Ba2Zn5In3 [P-4m2] | DFT-r2SCAN | Ba 5d projected DOS at the Fermi level (states/eV per Ba atom): 0.86 | Zn 3d projected DOS at the Fermi level (states/eV per Zn atom): 0.007 | In 5s projected DOS at the Fermi level (states/eV per In atom): 0.051 | In 5p projected DOS at the Fermi level (states/eV per In atom): 0.37
MgTi2Fe8Ga [R3m] | DFT-r2SCAN | Ti 3d projected DOS at the Fermi level (states/eV per Ti atom): 0.48 | Fe 3d projected DOS at the Fermi level (states/eV per Fe atom): 0.60 | Ga 4s projected DOS at the Fermi level (states/eV per Ga atom): 0.019 | Ga 4p projected DOS at the Fermi level (states/eV per Ga atom): 0.20
Ce2NbWN6 [P21/c] | DFT-r2SCAN | Ce 5d projected DOS at the Fermi level (states/eV per Ce atom): 0.049 | Ce 4f projected DOS at the Fermi level (states/eV per Ce atom): 1.44 | Nb 4d projected DOS at the Fermi level (states/eV per Nb atom): 0.41 | W 5d projected DOS at the Fermi level (states/eV per W atom): 0.50 | N 2p projected DOS at the Fermi level (states/eV per N atom): 0.058
Y2Ti4Si3N3 [C2/c] | DFT-r2SCAN | Y 4d projected DOS at the Fermi level (states/eV per Y atom): 0.47 | Ti 3d projected DOS at the Fermi level (states/eV per Ti atom): 0.87 | Si 3p projected DOS at the Fermi level (states/eV per Si atom): 0.14 | N 2p projected DOS at the Fermi level (states/eV per N atom): 0.062